Simulation summary

According to BEEF-vdW, HfTiO in P2/c (2 + 2 superlattice) has a cell volume per atom of 14.1 Å^3/atom.
According to r²SCAN+rVV10, monolayer MoTe2 on Ni(100) has a work of separation without relaxation of 1.55 J m⁻², a vertical separation d_z at the interface of 2.29 Å, a contact work function of 5.05 eV and a change in vacuum level upon adsorption of the 2D material of -0.740 eV.
According to r²SCAN+rVV10 with HSE06 band edges, Fe substituting for Zn in BeZn₃Te₄ in I4̄2m (2a position with (x, y, z) = (0, 0, 0)) has an E(+/0) - E_VBM of 0.26 eV, an E_CBM - E(+/0) of 2.52 eV, an E(0/−) - E_VBM of 1.56 eV and an E_CBM - E(0/−) of 1.23 eV.
According to derived from ABINIT (r²SCAN) and from the RPA on formation and cohesion (on r²SCAN's orbitals), GaNiV₆ in Pm3̄ has a formation energy difference (RPA − DFT) of 0.026 eV/atom.
At the DFT-r2SCAN level, a neutral missing N atom in Mg₃NF₃ in Pm3̄m (N-rich conditions) shows a formation enthalpy of 6.38 eV.
At the DFT-r2SCAN level, AuAg₅La₆ in Cmmm shows a R(450 nm) of 47 %, a R(550 nm) of 57 %, a R(633 nm) of 51 % and a R(650 nm) of 52 %.
At the DFT-r2SCAN level, Al₃GaBAs₅ in R3m (-1.5% isotropic strain within the (0001) plane) shows a cell volume per atom of 20.6 Å^3/atom.
According to DFT-r2SCAN, Pt₆Co₂V in Fmmm has a fractional change in magnetic moment per fractional change in volume of 1.05 and a bulk modulus B of 239 GPa.